Calculated properties

CrPt6Al (space group P4/mmm)
functional: r²SCAN
d ln M/d ln V: 0.87
bulk modulus B: 241 GPa

CaYGa6 (space group Pmm2)
functional: r²SCAN
bandwidth of hyperbolic dispersion: 0.00 eV
average interband contribution to Im(ε) in the 800–2500 nm range: 50

TaW4S9Te (space group R3m), V_W⁰ defect (site 1 of 4), 45-site supercell, all Δμ = 0 relative to the elemental phases
functional: HSE06
remark: doubtful: it includes the strain energy of another functional's geometry
E_form: 6.20 eV

IrAl3 (space group P63/mmc)
functional: r²SCAN
bandgap calculated with spin–orbit coupling (SOC): 0.00 eV